compound  space group  method  result
BSiTi3  Cmcm  HSEsol  unit-cell volume 274.6 Å³; number of atoms in the cell 20; volume per atom 13.73 Å³
Hg3S2  C2/m  r²SCAN+rVV10  unit-cell volume (10 atoms) 250.9 Å³
Hf4TiZr3  Pmn2_1  DFT-r2SCAN  unit-cell volume (16 atoms) 354.7 Å³; volume per atom 22.17 Å³
B2 RuTi  Pm-3m  PET-OMat-S (machine-learned potential)  unit-cell volume 29.24 Å³; number of atoms in the cell 2
PdTa3Zn2  P4/mmm  DFT-r2SCAN  unit-cell volume 94.98 Å³; number of atoms in the cell 6
CsPd2Br5  C2/c  r²SCAN+rVV10  unit-cell volume 964.2 Å³; number of atoms in the cell 32
AgAlTeSe  I212121  DFT-r2SCAN  unit-cell volume 441.6 Å³; number of atoms in the cell 16
FeHfInRh  P4_2/mmc  DFT-r2SCAN  unit-cell volume 125.9 Å³; number of formula units Z 2